First-principles data

Task: estimate the r²SCAN+rVV10 and r²SCAN result for the tin sulfide SnS (space group #2).
Answer: strongest infrared line 102 cm-1, strongest infrared line's intensity 370 km/mol, total infrared intensity 1650 km/mol and highest polar longitudinal frequency 292 cm-1

Task: estimate the PBEsol+DMFT result for the sodium scandium titanium oxide Na2ScTiO4 (space group #10).
Answer: largest lasting moment of a d shell in the paramagnet 0.912 μB and largest instantaneous moment of a d shell 1.330 μB

Q: What does r²SCAN+U give for the strontium nickel titanium oxide Sr2NiTiO6 (space group #225)?
A: The distance to the next valence band is 0.00 eV.

Task: estimate the r²SCAN result for PbSb2O6 (space group #162).
Answer: electron mass (in the ab plane) 0.39 m_e and electron mass (along c) 0.59 m_e

Q: What does MACE-MPA-0 (machine-learned potential) give for Sc4P3S (space group #65)?
A: The formation energy is -1.65 eV per atom.

Task: estimate the r²SCAN+rVV10 with HSE06 band edges result for a CoSi(100)/SnF3(100) stack (remark: this method failed a lab check: a barrier's change between two metals on one substrate).
Answer: electron barrier 1.37 eV and hole barrier 2.60 eV

Q: What does r²SCAN give for intermetallic TiTaMn4 (space group #216)?
A: The shear modulus is 94.6 GPa, the Young's modulus is 229 GPa, the Poisson ratio is 0.21, the density is 9.14 g/cm³, the hydrostatic bulk modulus is 130 GPa and the universal anisotropy index is 0.00.

Q: What does r²SCAN give for Nb2Co3Zn (space group P63/mmc)?
A: The mean spins with what they induce (Co) is 2.15 μB.

Task: estimate the r²SCAN result for ordered W0.25Mo0.75(311) surface (space group #225).
Answer: surface energy 3.48 J/m²

Task: estimate the r²SCAN with HSE06 band edges result for N-site C (C_N) in zinc vanadium nitride Zn2VN3 (space group #36) (Wyckoff site 4a, x = 0, y = 0.35, z = 0.85).
Answer: emission width at 300 K (electron capture at charge 0) 0.30 eV

Q: What does r²SCAN + SOC give for LuBiO2 (space group R-3m) (remark: The undoped crystal's own electrons and holes change the coefficient by 10 μV/K or more up to 10²¹ per cm³ at 300 K, up to 10²¹ at 600 K and up to 10²¹ at 900 K, and the second set's often at heavier doping and lower temperature too. Those values, of which some even have their sign reversed, hang on the overlap, and on giving electrons and holes the same relaxation time. r2SCAN can close a real gap. HSE06 gives these bands no gap)?
A: The undoped carriers of each sign (300 K) is 5.4e+21 per cm³, the undoped carriers of each sign (600 K) is 5.4e+21 per cm³ and the undoped carriers of each sign (900 K) is 5.4e+21 per cm³.

Task: estimate the r²SCAN result for the sodium calcium ruthenium oxide NaCa3RuO6 (space group #167).
Answer: rms displacement along one axis at 0 K (Na) 0.058 Å, rms displacement along one axis at 0 K (Ca) 0.048 Å, rms displacement along one axis at 0 K (Ru) 0.030 Å and rms displacement along one axis at 0 K (O) 0.057 Å

Q: What does r²SCAN give for the potassium scandium plutonium sulfide K3Sc2PuS6 (space group #12)?
A: The electron mass (at 2° from a) is 25 m_e.

Q: What does r²SCAN+rVV10 give for PrSbTe (space group #129)?
A: The formation energy is -1.40 eV per atom.

Q: What does LDA give for intermetallic TiRh2 (space group #194)?
A: The volume is 13.7 Å³ per atom.

Task: estimate the r²SCAN+rVV10 result for As2TeSe6 (space group #12).
Answer: bulk modulus 38 GPa